| crystal | space group | theory | remark | result |
|---|---|---|---|---|
| CdHg2ZnTe4 | R3m | PBE0 | - | unit cell volume (hexagonal axes) 807.4 Å³; number of formula units Z 3 |
| cubic K2ReBr6 | - | r²SCAN | not the ground state | unit cell volume 1142 Å³; number of atoms in the cell 36 |
| Pd5AuAl6 | P2/m | PET-OMAD-S (machine-learned potential) | - | unit cell volume (Z = 1) 172.3 Å³ |
| YSc3Ga2 | Pmc21 | r²SCAN | - | unit cell volume (Z = 2) 272.8 Å³ |
| CrSCl | I41md | PBE | - | unit cell volume 489.8 Å³; number of formula units Z 8 |
| VCrB | Pnma | r²SCAN | - | unit cell volume (Z = 4) 118.3 Å³ |
| EuGe2-type CaSi2 | P-3m1 | MACE-MPA-0 (machine-learned potential) | - | unit cell volume 63.47 Å³; number of formula units Z 1; volume per atom 21.16 Å³ |
| Na8Al6H2Si6O27 | P1 | r²SCAN | - | unit cell volume 668.4 Å³; number of formula units Z 1; volume per atom 13.64 Å³ |
| TaNb2MoAs4 | P1 | HSE06 | - | unit cell volume (Z = 1) 134.6 Å³; volume per atom 16.83 Å³ |
| CoPdPt2Ni4Ge2Si2 | I4mm | HSE06 | - | unit cell volume 301.1 Å³; number of atoms in the cell 24 |
| ThFe2Si2 | Fmmm | r²SCAN | - | unit cell volume (Z = 4) 326.6 Å³; volume per atom 16.33 Å³ |
| NaHg2ScO4 | P2/m | r²SCAN | - | unit cell volume 118.2 Å³; number of formula units Z 1; volume per atom 14.77 Å³ |